With r2SCAN, we obtain for orthorhombic CaYNi₂Al₄ (Amm2) an ωp of 4.01 eV, a square root of the mean-square Fermi velocity of 4.66 ×10⁵ m/s, a product of resistivity and mean free path of 15.4 ×10⁻¹⁶ Ω m², a minimum plasma frequency of 3.51 eV, a ħω_p (max) of 4.79 eV and a resistivity scaling figure of merit ρλ for the best axis of 11.8 ×10⁻¹⁶ Ω m².